{"formula": "Pd5InGe", "sg": "P4/mmm", "xc": "DFT-r2SCAN", "avg. Bader charge (Pd) [e]": -0.27, "avg. Bader charge (In) [e]": 0.84, "avg. Bader charge (Ge) [e]": 0.52}
{"formula": "Li4Ca(BO3)2", "sg": "Pnnm", "xc": "DFT-r2SCAN", "avg. Bader charge (Li) [e]": 0.89, "avg. Bader charge (Ca) [e]": 1.62, "avg. Bader charge (B) [e]": 2.39, "avg. Bader charge (O) [e]": -1.67}
{"formula": "LiAgCoCl6", "sg": "C2/c", "xc": "r²SCAN+U", "avg. Bader charge (Li) [e]": 0.91, "avg. Bader charge (Ag) [e]": 0.91, "avg. Bader charge (Co) [e]": 1.29, "avg. Bader charge (Cl) [e]": -0.52}
{"formula": "sabinaite (C₄Na₄O₁₆TiZr₂)", "xc": "DFT-r2SCAN", "avg. Bader charge (Na) [e]": 0.90, "avg. Bader charge (Zr) [e]": 2.71, "avg. Bader charge (Ti) [e]": 2.38, "avg. Bader charge (C) [e]": 2.36, "avg. Bader charge (O) [e]": -1.30}
{"formula": "tetragonal La₅SnZn₂", "sg": "No. 140", "xc": "DFT-r2SCAN", "avg. Bader charge (La) [e]": 0.96, "avg. Bader charge (Zn) [e]": -1.43, "avg. Bader charge (Sn) [e]": -1.95}
{"formula": "MnSn2O6", "sg": "P42/mnm", "xc": "r²SCAN+U", "avg. Bader charge (Mn) [e]": 2.08, "avg. Bader charge (Sn) [e]": 2.62, "avg. Bader charge (O) [e]": -1.22}
{"formula": "orthorhombic AuCl₅", "sg": "No. 63", "xc": "r²SCAN+rVV10", "avg. Bader charge (Au) [e]": 0.87, "avg. Bader charge (Cl) [e]": -0.17}
{"formula": "monoclinic FRhS", "sg": "No. 14", "xc": "DFT-r2SCAN", "avg. Bader charge (Rh) [e]": 0.86, "avg. Bader charge (S) [e]": -0.16, "avg. Bader charge (F) [e]": -0.70}